compound	space group	system	method	result
BaCo2As2	Fmmm	-	PBEsol+SOC	density of states within about 0.4 eV of the Fermi level 0.856 states/eV per atom
AgAu11Nb4	Fmm2, no. 42	close pair	HSE06	density of states within about 0.4 eV of the Fermi level 0.458 states/eV per atom
MoNbS8W2	Pmm2, no. 25	neutral S vacancy (site 3 of 4), 24-atom cell	optB88-vdW	density of states within about 0.4 eV of the Fermi level 0.195 states/eV per atom
InIr4Sb3Sr2	C222, no. 21	Ge at the Sb position (4-fold site), 1 in 9	SOGGA11	density of states within about 0.4 eV of the Fermi level 0.555 states/eV per atom
ordered Mg0.5Cd0.5Te	P4/mmm, no. 123	-	LDA	density of states within about 0.4 eV of the Fermi level 0.362 states/eV per atom
Nb11W	Cmmm	-	HSE12s	density of states within about 0.4 eV of the Fermi level 1.146 states/eV per atom
MgMnAu2	P4/mmm	-	r2SCAN	density of states within about 0.4 eV of the Fermi level 0.342 states/eV per atom; spin polarisation near the Fermi level -20.41 %; largest spin moment on one atom 4.314 μB
Al12Ga3Zn	P4/mmm, no. 123	neutral N at an interstitial site, 32-atom cell	optPBE-vdW	density of states within about 0.4 eV of the Fermi level 0.377 states/eV per atom
GeMoSiTi	Pmm2, no. 25	Bi at the Ge position, 1 in 8	LDA	density of states within about 0.4 eV of the Fermi level 0.697 states/eV per atom
AuIn2	Pnma, no. 62	-3% biaxial strain in the (001) plane	PBEsol	density of states within about 0.4 eV of the Fermi level 0.360 states/eV per atom; mean in-plane stress, positive in tension -2.503 GPa
half-Heusler RuSbZr	-	-	r2SCAN+SOC	density of states within about 0.4 eV of the Fermi level 1.067 states/eV per atom
La2Ni4AgGe3	C222	As substituting for Ge (4-fold site), 1 in 9	r2SCAN+SOC	density of states within about 0.4 eV of the Fermi level 0.648 states/eV per atom